First-principles data

According to r2SCAN+rVV10, monoclinic Ra2MgBr6 in P2_1/c, no. 14 has a calculated E_g^dir (with SOC) of 4.76 eV.